Computed values

crystal & symmetry & method & remark & result \\
\hline
Al2AuCo & P4/mmm, no. 123 & DFT-r2SCAN & - & elastic stiffness C11 224 GPa; elastic stiffness C12 129 GPa; elastic stiffness C13 127 GPa; elastic stiffness C33 237 GPa; elastic stiffness C44 91.7 GPa; elastic stiffness C66 95.4 GPa \\
TiHf2Sc3N6 & C2/m, no. 12 & DFT-r2SCAN & - & elastic stiffness C46 -1.3 GPa \\
WSrON2 & Pca21, no. 29 & DFT-r2SCAN & - & elastic stiffness C44 107 GPa; elastic stiffness C55 104 GPa; elastic stiffness C66 82.5 GPa \\
Nb6RhPt5 & Immm & DFT-r2SCAN & - & elastic stiffness C44 153 GPa; elastic stiffness C55 180 GPa; elastic stiffness C66 154 GPa \\
TlCs & Fddd, no. 70 & DFT-r2SCAN & - & elastic stiffness C11 18.9 GPa; elastic stiffness C12 5.8 GPa; elastic stiffness C13 3.6 GPa; elastic stiffness C22 24.2 GPa; elastic stiffness C23 5.6 GPa; elastic stiffness C33 18.8 GPa \\
InMnTl2O6 & P1, no. 1 & DFT-r2SCAN & - & elastic stiffness C11 268 GPa; elastic stiffness C12 143 GPa; elastic stiffness C13 101 GPa; elastic stiffness C22 231 GPa; elastic stiffness C23 90.5 GPa; elastic stiffness C33 162 GPa \\
Y2CaF8 & C2/m, no. 12 & DFT-r2SCAN & elastically unstable & elastic stiffness C46 -6.3 GPa \\
C5H9Al3FN2O12P3 & P-1 & r²SCAN+rVV10 & - & elastic stiffness C44 24.3 GPa; elastic stiffness C55 13.0 GPa; elastic stiffness C66 20.6 GPa; elastic stiffness C14 9.3 GPa; elastic stiffness C15 -6.0 GPa; elastic stiffness C16 -4.0 GPa \\
AuBiOSe & P21, no. 4 & DFT-r2SCAN & - & elastic stiffness C44 3.0 GPa; elastic stiffness C55 6.2 GPa; elastic stiffness C66 27.7 GPa; elastic stiffness C15 5.3 GPa; elastic stiffness C25 1.5 GPa; elastic stiffness C35 10.6 GPa \\
Mn6Si5 & Ibam, no. 72 & DFT-r2SCAN & - & elastic stiffness C44 61.0 GPa; elastic stiffness C55 91.3 GPa; elastic stiffness C66 109 GPa \\
La4GeBiN & Cmcm, no. 63 & r²SCAN+rVV10 & - & elastic stiffness C11 111 GPa; elastic stiffness C12 51.5 GPa; elastic stiffness C13 29.9 GPa; elastic stiffness C22 97.0 GPa; elastic stiffness C23 45.2 GPa; elastic stiffness C33 115 GPa \\
K2NaCo(NO2)6 & Fm-3 & r²SCAN+U & - & elastic stiffness C11 56.1 GPa; elastic stiffness C12 19.0 GPa; elastic stiffness C44 18.1 GPa \\
TiV3B4 & Pmm2 & DFT-r2SCAN & - & elastic stiffness C11 620 GPa; elastic stiffness C12 135 GPa; elastic stiffness C13 78.3 GPa; elastic stiffness C22 500 GPa; elastic stiffness C23 128 GPa; elastic stiffness C33 594 GPa \\
Pd2SrGeSb & P4/nmm, no. 129 & DFT-r2SCAN & - & elastic stiffness C11 137 GPa; elastic stiffness C12 47.4 GPa; elastic stiffness C13 73.2 GPa; elastic stiffness C33 131 GPa; elastic stiffness C66 17.9 GPa \\
Y3La3Ca & P-1, no. 2 & DFT-r2SCAN & - & elastic stiffness C24 -2.4 GPa; elastic stiffness C25 0.1 GPa; elastic stiffness C26 -0.8 GPa; elastic stiffness C34 -1.5 GPa; elastic stiffness C35 -0.9 GPa; elastic stiffness C36 1.2 GPa \\
Ba2Au2In3 & C2/m & DFT-r2SCAN & - & elastic stiffness C44 18.7 GPa; elastic stiffness C55 14.7 GPa; elastic stiffness C66 22.3 GPa; elastic stiffness C15 1.4 GPa; elastic stiffness C25 1.1 GPa; elastic stiffness C35 5.0 GPa \\
KVO6HP & Pbca, no. 61 & DFT-r2SCAN & - & elastic stiffness C11 95.9 GPa; elastic stiffness C12 19.0 GPa; elastic stiffness C13 28.0 GPa; elastic stiffness C22 46.0 GPa; elastic stiffness C23 8.6 GPa; elastic stiffness C33 53.4 GPa \\
alpha-PbF2 & - & DFT-r2SCAN & - & elastic stiffness C11 79.0 GPa; elastic stiffness C12 39.5 GPa; elastic stiffness C13 31.8 GPa; elastic stiffness C22 91.1 GPa; elastic stiffness C23 38.1 GPa; elastic stiffness C33 79.9 GPa \\
CdZnO2 & Pna21 & DFT-r2SCAN & - & elastic stiffness C11 163 GPa; elastic stiffness C12 119 GPa; elastic stiffness C13 101 GPa; elastic stiffness C22 170 GPa; elastic stiffness C23 109 GPa; elastic stiffness C33 160 GPa \\
Ti3ON3 & I-43m, no. 217 & DFT-r2SCAN & - & elastic stiffness C11 322 GPa; elastic stiffness C12 102 GPa; elastic stiffness C44 138 GPa \\
YAuSb & P63/mmc & DFT-r2SCAN & - & elastic stiffness C11 140 GPa; elastic stiffness C12 89.2 GPa; elastic stiffness C13 48.1 GPa; elastic stiffness C33 95.0 GPa; elastic stiffness C44 47.1 GPa \\
MgCl2·H2O & Pnma & r²SCAN+rVV10 & - & elastic stiffness C11 61.1 GPa; elastic stiffness C12 15.4 GPa; elastic stiffness C13 14.2 GPa; elastic stiffness C22 61.3 GPa; elastic stiffness C23 11.3 GPa; elastic stiffness C33 46.9 GPa \\
Zn5Pd & P-62m, no. 189 & DFT-r2SCAN & - & elastic stiffness C11 164 GPa; elastic stiffness C12 91.0 GPa; elastic stiffness C13 88.4 GPa; elastic stiffness C33 201 GPa; elastic stiffness C44 55.2 GPa \\
YMnC2 & Amm2 & DFT-r2SCAN & - & elastic stiffness C11 193 GPa; elastic stiffness C12 46.9 GPa; elastic stiffness C13 67.1 GPa; elastic stiffness C22 369 GPa; elastic stiffness C23 118 GPa; elastic stiffness C33 320 GPa \\